Simulation summary

compound  space group  theory  result
Nb2CN  Imm2  r²SCAN  unit cell volume (Z = 2) 89.40 Å³
Sc2InN3  I4/mmm  r²SCAN  unit cell volume (12 atoms) 141.9 Å³; volume per atom 11.82 Å³